Within DFT (PBEsol), Ag3Zn2Al (space group Cmmm) is found to have a cell volume (Z = 2) of 184.3 Å³.

Ru2NiAl2 (space group I4mm) was studied in BEEF-vdW, where its cell volume (10 atoms) equals 131.9 Å³.

indium oxide chloride (InOCl) (space group P4/nmm) was studied in DFT (r2SCAN), where its volume of the unit cell equals 142.9 Å³ and its number of formula units Z equals 2.

Within PET-OMAD-S (machine-learned potential), LiCo6P4 (space group P-6m2) is found to have a cell volume V (Z = 1) of 119.1 Å³.

Within DFT (LDA), Mg2Pb3S3Se2 (space group R-3m) is found to have a unit cell volume (hexagonal axes) of 683.8 Å³ and a number of atoms in the cell of 30.

Within r2SCANh, KNb3O6(SeO3)2 (space group R32) is found to have a volume of the conventional unit cell (hexagonal axes) of 822.4 Å³ and a number of atoms in the cell of 54.

Within DFT (r2SCAN), SrNi5Si2 (space group Immm) is found to have a cell volume V of 223.8 Å³ and a number of atoms in the cell of 16.

UFeAs (space group Pnma) was studied in DFT (r2SCAN), where its cell volume V equals 220.3 Å³, its number of atoms in the cell equals 12 and its volume per atom equals 18.36 Å³.

CoNiGeSi (space group Pmmm) was studied in DFT (PBEsol), where its unit-cell volume equals 45.90 Å³ and its number of formula units Z equals 1.

Within DFT (PBEsol), GeSc2Te4 (space group I-4m2) is found to have a unit cell volume (14 atoms) of 388.9 Å³.

hcp Pd (space group P63/mmc) was studied in N12, where its cell volume V equals 29.76 Å³ and its number of atoms in the cell equals 2.

Within MACE-MPA-0 (machine-learned potential), Ba2Er2O5 (space group C2/m) is found to have a volume of the conventional unit cell (18 atoms) of 314.8 Å³.

Within DFT (r2SCAN), Tl2Si2Se5 (space group Cmcm) is found to have a unit-cell volume of 2226 Å³ and a number of formula units Z of 8.

Within SevenNet-0 (machine-learned potential), GeBiSbSe4 (space group I-4m2) is found to have a unit cell volume of 388.4 Å³ and a number of atoms in the cell of 14.

CrB2 (space group P63/mmc) was studied in SevenNet-l3i5 (machine-learned potential), where its unit-cell volume (12 atoms) equals 97.11 Å³ and its volume per atom equals 8.092 Å³.

Within DFT (PBEsol), HfZrAl6 (space group P4/mmm) is found to have a cell volume V of 136.7 Å³ and a number of atoms in the cell of 8.

In2NP (space group P3m1) was studied in PET-MAD-S 1.6 (machine-learned potential), where its conventional cell volume equals 81.14 Å³ and its number of formula units Z equals 1.

AlBiO4 (space group Cmmm) was studied in HSE12, where its unit cell volume (12 atoms) equals 131.0 Å³.

Within MACE-MPA-0 (machine-learned potential), Ag2AlBSe4 (space group I-4) is found to have a unit cell volume of 360.1 Å³, a number of formula units Z of 2 and a volume per atom of 22.51 Å³.

SrPtAl (space group Pnma) was studied in DFT (r2SCAN), where its cell volume equals 272.4 Å³ and its number of formula units Z equals 4.

Y2ScInN4 (space group I4/mmm) was studied in DFT (r2SCAN), where its unit cell volume (16 atoms) equals 215.5 Å³ and its volume per atom equals 13.47 Å³.

Within DFT (r2SCAN), Sc4GaGe3O4 (space group P3m1) is found to have a cell volume V (Z = 1) of 183.0 Å³ and a volume per atom of 15.25 Å³.

Within MACE-MPA-0 (machine-learned potential), Ti6Nb4CoPd (space group I4/mmm) is found to have a cell volume (24 atoms) of 397.9 Å³.

Cu2GeTe2S (space group Imm2) was studied in r2SCAN+rVV10, where its unit-cell volume equals 280.8 Å³ and its number of atoms in the cell equals 12.